Calculated properties

## Sc₂NiRh (space group P4/mmm)
r2SCAN meta-GGA results
average volume per atom: 16.1 A^3/atom

## beta-Si₃N₄, C replacing Si
HSE06 hybrid DFT results
E(+/0) - E_VBM: 0.44 eV
E_CBM - E(+/0): 5.33 eV
E(0/2-) - E_VBM: 4.26 eV
E_CBM - E(0/2-): 1.52 eV

## BaSrNBr (space group R3m)
HSE06 hybrid DFT results
magnetic moment per atom: 0.00 μ_B/atom

## Ca₄C₃ (space group P6/mmm)
r2SCAN meta-GGA results
maximum local magnetic moment: 0.08 μ_B
saturation magnetic polarisation Js: 0.07 T
magnitude of the spin polarization at the Fermi level: 17 %

## Sr₂Co₃RuGe₄ (space group P-4m2)
r2SCAN meta-GGA results
average QTAIM charge of Sr: 1.39 e
average QTAIM charge of Co: -0.13 e
average QTAIM charge of Ru: -0.57 e
average QTAIM charge of Ge: -0.45 e

## V₂Ir₃Zn(101) slab (space group P4/mmm), 10.7 Å thick layer
PET-OMat-S (machine-learned potential) results
γ_surf: 2.33 J/m²

## CsK₃ZnSb₂ (space group P6₃/mmc)
r2SCAN+rVV10 results
average volume per atom: 40.3 A^3/atom

## Ta₃AgAu₂ (space group C2/m)
PET-OMat-S (machine-learned potential) results
bulk modulus B0: 183 GPa

## Mn₂SnF₈ (space group C2/m)
r2SCAN+U results
hull distance: 44 meV per atom
mass per unit volume: 4.54 g/cm^3
spin-orbit-corrected formation energy per atom: -2.831 eV per atom

## ZnAl₁₀O₁₆ (space group R3m), native Al interstitial, optimal growth conditions for forming the defect
r2SCAN with HSE06 band edges results
remark: further charges may be stable
charge-state +3 formation energy (EF at the VB maximum): -9.73 eV

## V₅Mo (space group P-3m1)
r2SCAN meta-GGA results
formation energy per atom: -0.06 eV per atom

## bixbyite In₂O₃ (space group Ia-3), Zn replacing In next to F at an interstitial site
PBE0 results
remark: Zn_In–F_i(0) can rearrange into a lower defect; the host may rearrange around Zn_In–F_i(0); Zn_In–F_i can rearrange into a lower defect; F_i can rearrange into a lower defect
binding energy of the complex for (Zn_In-Fᵢ)× formed from Zn_In× + Fᵢ× (positive if bound): 0.51 eV

## Li₂BaMg(PO₄)₂ (space group P-3)
r2SCAN meta-GGA results
formation energy per atom: -2.86 eV per atom

## K₂Pd₃Tl (space group R-3m)
r2SCAN meta-GGA results
average volume per atom: 22.1 A^3/atom

## C₁₀H₁₀CoI (space group Cmcm)
HSE06 hybrid DFT results
computed VBM–CBM gap: 2.82 eV

## Ca4Ag2AuIn (space group R-3m)
r2SCAN meta-GGA results
ωp: 3.55 eV
√⟨v_F²⟩: 5.44 ×10⁵ m/s
λ × ρ0: 24.6 ×10⁻¹⁶ Ω m²
ωp,min: 3.44 eV
largest principal plasma frequency: 3.76 eV
product of resistivity and electron mean free path along the most favourable axis: 23.2 ×10⁻¹⁶ Ω m²

## Cd₂PbS₃ (space group I4/mmm)
SevenNet-l3i5 (machine-learned potential) results
elastic tensor component C44: 11.83 GPa
Voigt-Reuss-Hill Poisson ratio ν_VRH: 0.345
polycrystalline longitudinal elastic wave velocity vl: 3.821 km s⁻¹
aggregate shear-wave velocity VS: 1.860 km s⁻¹
ΘD (elastic): 218.7 K

## K2Al2As2O7 (space group P-3m1)
r2SCAN meta-GGA results
electron occupation of the 3p subshell per potassium atom: 6.0
K 3p-band center vs. VBM (occupied states): -11.76 eV
electron occupation of the 3p subshell per aluminum atom: 0.7
Al 3p-band center vs. VBM (occupied states): -3.35 eV
electron occupation of the 4s subshell per arsenic atom: 1.3
As 4s-band center vs. VBM (occupied states): -6.55 eV

## YVSbO6 (space group Cc)
r2SCAN+U results
absolute local spin moment on V including SOC: 0.81 μ_B
total spin magnetic moment with spin-orbit coupling: 1.00 μB per formula unit

## La2IrIn (space group P4/mmm)
r2SCAN meta-GGA results
resistivity × MFP, worst axis: 28.6 ×10⁻¹⁶ Ω m²

## MnP-type PdGe (space group Pnma)
r2SCAN meta-GGA results
mass per unit volume: 9.21 g/cm^3
energy relative to competing phases: -30 meV per atom
cohesive energy: 4.40 eV per atom
D(EF): 0.25 per eV per atom

## CaY7Ag2GeSi6As3 (space group Cm)
r2SCAN meta-GGA results
mass per unit volume: 5.03 g/cm^3
energy relative to competing phases: 30 meV per atom
cohesive energy: 4.85 eV per atom
D(EF): 0.29 per eV per atom

## C2/m TaAs2(20-1) on Fm-3m Cu(100), fit 4
r2SCAN+rVV10 results
work of separation: 2.50 J/m²
d_min (film–substrate): 2.29 Å
contact potential difference (CPD): 0.406 eV

## Sc₃ZrGa₁₂ (space group P4/mmm)
r2SCAN meta-GGA results
electric field gradient Vzz at Zr: -0.96 ×10²¹ V/m²
quadrupole asymmetry parameter for zirconium: 0.00
Zr NQCC (absolute value): 4.09 MHz
highest Zr NQR frequency: 1.23 MHz

## chalcostibite CuSbS₂ (space group Pnma), 300 K
r2SCAN+rVV10 results
force from third-order IFCs as % of that from second-order IFCs at classical thermal displacements: 22
four-phonon percentage of the total scattering rate of heat-carrying phonons: 15
percent of lattice heat conduction due to interband phonon tunneling: 4

## RuSn (space group P2₁3)
BEEF-vdW results
formation energy per atom: -0.03 eV per atom

## NaCeSe₄ (space group P4/nbm)
r2SCAN+rVV10 results
electron occupation of the 5d subshell per cerium atom: 1.9
electron occupation of the 4f subshell per cerium atom: 1.2
Ce 4f-band center vs. VBM (occupied states): -0.38 eV
electron occupation of the 4p subshell per selenium atom: 4.4
Se 4p-band center vs. VBM (occupied states): -3.28 eV

## Cs₂Li₂PuS₄ (space group C2/m)
r2SCAN+rVV10 results
magnetic moment per atom: 0.44 μ_B/atom

## RbLiBi₂Se₄ (space group Cmcm)
r2SCAN+rVV10 results
shortest Li–Se distance: 2.47 Å
shortest Bi–Se distance: 2.91 Å
shortest Rb–Se distance: 3.34 Å

## BaNi₂In (space group R-3m)
r2SCAN meta-GGA results
electric field gradient Vzz at Ba: -13.9 ×10²¹ V/m²
quadrupole asymmetry parameter for barium: 0.00
Ba NQCC (absolute value): 79.1 MHz
highest Ba NQR frequency: 39.6 MHz
electric field gradient Vzz at Ni: 4.09 ×10²¹ V/m²
quadrupole asymmetry parameter for nickel: 0.00

## SrZn₅ (space group P6/mmm)
r2SCAN meta-GGA results
Sr phonon band center: 121 cm^-1
Zn phonon band center: 122 cm^-1

## SrLa₃Cu₂O₈ (space group Amm2)
r2SCAN meta-GGA results
electric field gradient Vzz at Sr: -2.32 ×10²¹ V/m²
quadrupole asymmetry parameter for strontium: 0.10
Sr NQCC (absolute value): 17.1 MHz
highest Sr NQR frequency: 2.85 MHz